DFT results

[hybrid DFT (HSE06)] tetragonal KGaSiS4 (I-4, #82), ordering with I-4 symmetry, 33% of pairs unlike: energy relative to the I-4 order with 100% unlike pairs = 59.19 meV/atom